Simulation summary

SevenNet-l3i5 (machine-learned potential) run on Na1 O3 Ru1 (R-3c) (remark: not the ground state) finished: bulk modulus = 146 GPa
LDA run on GaB2P3 (Imm2) finished: bulk modulus = 137 GPa
r2SCAN+rVV10 run on S1 Te2 Y2 (Ibam) finished: bulk modulus = 60 GPa
r2SCAN run on Al2 Ba1 Pd1 Pt1 (P4/nmm) finished: bulk modulus = 84 GPa
r2SCAN+rVV10 run on BiSiSe3 (R-3) finished: bulk modulus = 28 GPa
r2SCAN run on Cl2 Fe3 Mn1 Si1 Te2 (P3m1) finished: bulk modulus = 27 GPa
r2SCAN run on Fe1 Mn2 V3 (P-3m1) finished: bulk modulus = 103 GPa
r2SCAN+U run on Ni15 O48 Rh1 Sr16 (Cm) finished: bulk modulus = 95 GPa
r2SCAN+rVV10 run on C8H8Br2F2 (P21/c) finished: bulk modulus = 11 GPa
r2SCAN+U run on Al1 Fe1 Ir1 O6 (P-31c) finished: bulk modulus = 194 GPa
PBEsol run on B4 Mg1 V1 (P6/mmm) finished: bulk modulus = 201 GPa
r2SCAN+rVV10 run on Ca1 Rh1 Sr1 Zn1 (R3m) finished: bulk modulus = 30 GPa